Compound, Symmetry, Method, Remark, Result
Sn4PbS2Se3, Imm2, HISS, -, cell volume V (20 atoms) 544.2 Å³
Pb4O2SBr2, "C2/m, monoclinic", SevenNet-0 (machine-learned potential), -, unit cell volume (Z = 2) 487.1 Å³
rhombohedral germanium telluride, -, DFT-LDA, -, "volume of the conventional unit cell (hexagonal axes, 6 atoms) 158.8 Å³"
CuCdAlS3, "Cm, monoclinic", SevenNet-0 (machine-learned potential), -, volume of the conventional unit cell (12 atoms) 251.7 Å³; volume per atom 20.98 Å³
B2 TiOs, "Pm-3m, cubic", revTPSS, -, cell volume (Z = 1) 28.81 Å³
SiI3F5, Cm, r2SCAN+D4, -, unit cell volume (18 atoms) 463.3 Å³; volume per atom 25.74 Å³
La5Al4Br4, "I4/mcm, tetragonal", r2SCAN+rVV10, -, volume of the unit cell 1382 Å³; number of formula units Z 4
MgHfO3 (magnesium hafnate), "P4mm, tetragonal", MACE-MPA-0 (machine-learned potential), doubtful: it relaxed to a cell whose proportions differ from the given one's by over 8%, volume of the unit cell 74.08 Å³; number of atoms in the cell 5
Cs5ClBr4, I4/m, PET-OMat-S (machine-learned potential), -, unit cell volume 987.8 Å³; number of formula units Z 2
AgIn2F7, R-3m, DFT (PBEsol), -, "volume of the conventional unit cell (hexagonal axes, Z = 3) 398.6 Å³"
LiBiO2, "R-3m, rhombohedral", MACE-MPA-0 (machine-learned potential), -, cell volume (hexagonal axes) 167.5 Å³; number of formula units Z 3
Mg4HgSSe4, "R3m, rhombohedral", PET-OMat-S (machine-learned potential), -, conventional cell volume (hexagonal axes) 807.0 Å³; number of formula units Z 3
K2CuAuCl6, "I4/mmm, tetragonal", r2SCAN+rVV10, -, cell volume (Z = 2) 498.6 Å³; volume per atom 24.93 Å³
La2OSe2, "Ibam, orthorhombic", DFT-LDA, -, cell volume V 464.9 Å³; number of formula units Z 4
Fr2AgBiBr6, "Fm-3m, cubic", r2SCAN+D3(BJ)-ATM, -, volume of the conventional unit cell (Z = 4) 1449 Å³
rock-salt RbI, Fm-3m, DFT (r2SCAN), -, unit cell volume (8 atoms) 405.3 Å³
TiRh2In, "P4/mmm, tetragonal", hybrid DFT (HSE06), -, unit cell volume (Z = 1) 61.95 Å³
Cs5RbBr6, "P2/m, monoclinic", DFT (PBE), -, unit cell volume (12 atoms) 497.8 Å³
LaRhPt2, "R-3m, rhombohedral", DFT (r2SCAN), -, cell volume V (hexagonal axes) 679.0 Å³; number of formula units Z 9
Sr5La6Nb4O24, C2/c, DFT (r2SCAN), -, unit-cell volume 2243 Å³; number of formula units Z 4; volume per atom 14.38 Å³
defect chalcopyrite cadmium indium telluride, -, DFT (PBE), -, volume of the conventional unit cell (14 atoms) 515.9 Å³; volume per atom 36.85 Å³
V2Zr2Se7Te, Pm, rev-vdW-DF2, -, unit-cell volume 275.7 Å³; number of formula units Z 1; volume per atom 22.97 Å³
LiCu3, "I4/mmm, tetragonal", r2SCAN+SOC, -, volume of the unit cell 92.47 Å³; number of formula units Z 2; volume per atom 11.56 Å³
Li2BaPd2, "P4/mmm, tetragonal", DFT (PBEsol), -, volume of the unit cell 102.4 Å³; number of formula units Z 1; volume per atom 20.48 Å³
La2PN, "P2/c, monoclinic", DFT (r2SCAN), -, unit-cell volume 393.3 Å³; number of atoms in the cell 16
bcc tungsten, -, SevenNet-0 (machine-learned potential), -, unit cell volume 32.47 Å³; number of atoms in the cell 2
In4SnS7, Pc, r2SCAN+rVV10, -, unit cell volume 661.4 Å³; number of formula units Z 2
Sr2MgIn2N4, "C2/m, monoclinic", DFT (r2SCAN), -, cell volume (Z = 4) 588.2 Å³
Y3IrSi2, "Pnma, orthorhombic", DFT (r2SCAN), -, unit-cell volume (Z = 4) 545.5 Å³; volume per atom 22.73 Å³
InGaAl2S6, R3, DFT (PBE), -, conventional cell volume (hexagonal axes) 573.1 Å³; number of atoms in the cell 30
AgSbSe3, "C2/m, monoclinic", r2SCAN+rVV10, -, conventional cell volume 534.2 Å³; number of atoms in the cell 20
InSiSe3, "P-31m, trigonal", r2SCAN+rVV10, -, unit cell volume 250.3 Å³; number of formula units Z 2